First-principles data

| Compound | Symmetry | Case | Theory | Result |
|---|---|---|---|---|
| Ti$_{2}$TaPt$_{3}$ | Imma | - | r²SCAN | single-crystal elastic constant C44 130 GPa; single-crystal elastic constant C55 162 GPa; single-crystal elastic constant C66 128 GPa |
| L12 FePt3 | Pm-3m | (110) surface, ending in 2 Pt over FePt and, on the other side, ending in FePt over 2 Pt | r²SCAN | γ$_{avg}$ 2.23 J/m^2; mean direction-averaged surface stress (tensile positive) 1.8 N/m |